First-principles data

r²SCAN+rVV10 predicts that orthorhombic Hf(CN2)2 [No. 60] has a unit cell volume of 421.4 Å³ and a number of formula units Z of 4.